DFT results

Crystal, Space group, Functional, Calculated lowest direct bandgap [eV], Renormalisation factor Z at the valence-band maximum, Quasiparticle residue at the bottom of the conduction band, Calculated E_g (with SOC) [eV], Calculated spin-orbit-corrected direct band-gap energy [eV]
rhombohedral Ba3 O6 Rh1 Sc1, "R3̄c, rhombohedral", GW (G₀W₀@r2SCAN), 4.10, 0.75, 0.78, 4.03, 4.09